Calculated properties

## BeSiSe3 (space group Cm)
r2SCAN meta-GGA results
total magnetic moment: 0.00 μB/formula unit

## Fe3Co3Pt2 (space group #25)
EV93 results
remark: another spin order may be lower
total magnetic moment: 14.54 μB/formula unit

## SrMn2PtTe6 (space group #6)
r2SCAN meta-GGA results
remark: the magnetic order is undecided
total magnetic moment: 2.26 μB/formula unit

## CeHf3N5 (space group #63)
DFT (PBE) results
total magnetic moment: 0.40 μB/formula unit

## Ba2ZnCuP2 (space group #187)
vdW-DF-cx results
total magnetic moment: 0.00 μB/formula unit

## Co2Ni (space group #71)
r2SCAN meta-GGA results
total magnetic moment: 4.34 μB/formula unit

## Mo9Pd2Pt (space group #12)
DFT (PBEsol) results
total magnetic moment: 0.00 μB/formula unit

## In4PbBi4 (space group #156)
r2SCAN meta-GGA results
total magnetic moment: 0.00 μB/formula unit

## TiNi8 (space group I4/mmm)
r2SCAN meta-GGA results
total magnetic moment: 3.47 μB/formula unit

## Ca2H(BH4)3 (space group #119)
r2SCAN meta-GGA results
total magnetic moment: 0.00 μB/formula unit

## TiTa6Sn (space group #38)
r2SCAN meta-GGA results
total magnetic moment: 0.45 μB/formula unit

## Si2C (space group P21)
r2SCAN meta-GGA results
total magnetic moment: 0.00 μB/formula unit

## LuRuCH (space group #47)
r2SCAN meta-GGA results
total magnetic moment: 0.00 μB/formula unit

## CaGdTl2 (space group P4/mmm)
r2SCAN meta-GGA results
total magnetic moment: 0.00 μB/formula unit

## Ba2NiTeO6 (space group #166)
r2SCAN meta-GGA results
total magnetic moment: 0.00 μB/formula unit

## CoNiIn2 (space group #123)
PBEsol+SOC results
remark: another spin order may be lower
total magnetic moment: 0.76 μB/formula unit

## ReTcC (space group #186)
r2SCAN meta-GGA results
total magnetic moment: 0.00 μB/formula unit

## inverse spinel nickel aluminate (space group #74)
r2SCAN meta-GGA results
total magnetic moment: 0.00 μB/formula unit

## FeScRuO5 (space group #139)
r2SCAN+U results
total magnetic moment: 0.00 μB/formula unit

## FePdSi (space group #189)
r2SCAN meta-GGA results
total magnetic moment: 0.00 μB/formula unit

## Cu2Sb-type dimanganese antimonide
DFT-LDA results
total magnetic moment: 0.00 μB/formula unit

## Rb2Co3HfF12 (space group #166)
r2SCAN meta-GGA results
remark: another spin order may be lower
total magnetic moment: 2.99 μB/formula unit

## Ru2TaO6 (space group #65)
r2SCAN meta-GGA results
remark: the magnetic order is undecided
total magnetic moment: 0.00 μB/formula unit

## Cs2ZrSeCl4 (space group #71)
r2SCAN meta-GGA results
total magnetic moment: 0.00 μB/formula unit

## SrCaS2 (space group #129)
r2SCAN+rVV10 results
total magnetic moment: 0.00 μB/formula unit

## Hf2W3Tc2Zn (space group #123)
r2SCAN meta-GGA results
total magnetic moment: 0.00 μB/formula unit

## B2 BeCo
rev-vdW-DF2 results
total magnetic moment: 0.34 μB/formula unit

## TaNb2Os4Ir (space group Amm2)
r2SCAN meta-GGA results
total magnetic moment: 0.00 μB/formula unit

## Ca2Mg4Ta3N9 (space group #1)
r2SCAN meta-GGA results
total magnetic moment: 0.00 μB/formula unit

## U2TcN2 (space group #139)
r2SCAN meta-GGA results
total magnetic moment: 2.96 μB/formula unit

## Ac2Zn2O5 (space group #62)
r2SCAN+U results
total magnetic moment: 0.00 μB/formula unit

## Rb5Bi4 (space group #12)
r2SCAN+rVV10 results
total magnetic moment: 0.00 μB/formula unit